## AuRu₄Sc₅ (P4/mmm, No. 123)
PBEsol results
unit cell volume: 164.3 Å³
number of atoms in the cell: 10

## Ge₇Si (P3m1, No. 156)
GFN1-xTB (tight binding) results
unit cell volume (8 atoms): 192.1 Å³

## SiO2 (Ia-3d)
PBEsol results
volume of the conventional unit cell (72 atoms): 1051 Å³
volume per atom: 14.60 Å³

## Ru₁₆GaCa₇O₄₈ (P3̄1m, No. 162)
r²SCAN results
unit cell volume (72 atoms): 884.9 Å³

## Li₂ErLaSi₂ (P3̄m1, No. 164)
PBEsol results
conventional cell volume (6 atoms): 124.3 Å³

## Mn2Au (P6222)
PBE results
volume of the conventional unit cell: 138.0 Å³
number of formula units Z: 3
volume per atom: 15.33 Å³

## AlInPAs (R3m, No. 160)
LDA results
unit cell volume (hexagonal axes): 282.8 Å³
number of atoms in the cell: 12

## W₂V (C2/m, No. 12)
r²SCAN results
unit cell volume: 179.7 Å³
number of formula units Z: 4

## C₂₈H₃₄N₈O₄Se₂ (P1̄, No. 2)
r²SCAN+rVV10 results
unit cell volume (76 atoms): 674.1 Å³

## TiNbO4 (P21)
PBEsol results
unit cell volume (12 atoms): 121.3 Å³

## CrZnMg₆O₈ (P4/mmm, No. 123)
r²SCAN+U results
volume of the unit cell: 152.6 Å³
number of atoms in the cell: 16

## Ca₂SbCl (P3m1, No. 156)
PET-OMAD-S (machine-learned potential) results
conventional cell volume: 131.2 Å³
number of formula units Z: 1

## Mn₂SeTe (R3̄m, No. 166)
MACE-MPA-0 (machine-learned potential) results
cell volume V (hexagonal axes, 12 atoms): 263.7 Å³

## Ga₄In₂Se₃S₃ (Cm, No. 8)
PET-OMat-S+D3(BJ) (machine-learned potential) results
volume of the conventional unit cell (Z = 2): 589.1 Å³

## filled β-cristobalite-type TaCsN₂
PET-OMat-S (machine-learned potential) results
unit cell volume (Z = 8): 719.5 Å³

## InMg₅Y₆ (Cmmm, No. 65)
r²SCAN results
volume of the unit cell (Z = 2): 657.8 Å³

## Bi₄ZnRh (P4/mmm, No. 123)
PBEsol results
unit cell volume: 155.8 Å³
number of formula units Z: 1

## RbCo2P2 (I4/mmm)
BLYP results
volume of the conventional unit cell (Z = 2): 201.0 Å³

## GeSb₂Te₄ (R3m, No. 160)
r²SCAN+D4 results
cell volume (hexagonal axes): 661.7 Å³
number of formula units Z: 3

## o-HfO₂ (Pca2₁, No. 29)
PET-MAD-S 1.6 (machine-learned potential) results
cell volume V: 133.7 Å³
number of formula units Z: 4
volume per atom: 11.14 Å³

## NiMn₂O₃ (P3̄m1, No. 164)
rigid-ion Morse (force field) results
volume of the unit cell: 61.87 Å³
number of atoms in the cell: 6
volume per atom: 10.31 Å³

## Mn₂VSi (P4/mmm, No. 123)
CHGNet 0.3.0 (machine-learned potential) results
remark: doubtful: it relaxed to a cell whose proportions differ from the given one's by over 8%
volume of the unit cell: 45.89 Å³
number of atoms in the cell: 4

## AlNi₄PSe₄ (P4/n, No. 85)
r²SCAN+rVV10 results
unit-cell volume (20 atoms): 376.6 Å³

## AuRb₃Se₂ (R3̄c, No. 167)
r²SCAN+rVV10 results
unit cell volume (hexagonal axes): 1373 Å³
number of atoms in the cell: 36